DFT results

Rb19Cs5Te12 (#189) was studied in PBEsol, where its magnetic moment equals 0.00 μB per formula unit.
Heusler AlFe2Ti was studied in TASK (remark: doubtful), where its net moment per formula unit equals 3.19 μB.
SnV8 (#139) was studied in r2SCAN+rVV10, where its net moment per formula unit equals 0.00 μB.
Within r2SCAN, Pd3Ca (#139) is found to have a total magnetization per formula unit of 0.00 Bohr magnetons.
half-Heusler LiZnAs (F-43m) was studied in r2SCAN, where its net magnetic moment equals 0.00 μB/formula unit.
Within PBEsol, AgCeAs2 (#129) is found to have a magnetic moment of 0.29 μB per formula unit.
CuC10N2H8Br4 (#2) was studied in r2SCAN+rVV10, where its net moment equals 1.0 μB/formula unit.
TaBa2O4 (#139) was studied in r2SCAN, where its magnetic moment per formula unit equals 0.00 μB.
Within r2SCAN+rVV10, OsMg15Br6Cl26 (#166) is found to have a net moment of 0.00 μB/formula unit.
Within r2SCAN+rVV10, TiGa2S5 (#63) is found to have a magnetic moment of 0.00 μB/formula unit.
Nb5TaTe4 (#99) was studied in r2SCAN+rVV10, where its magnetic moment equals 0.00 μB/formula unit.
CoPO4 (#7) was studied in r2SCAN+U, where its total magnetization per formula unit equals 0.00 Bohr magnetons.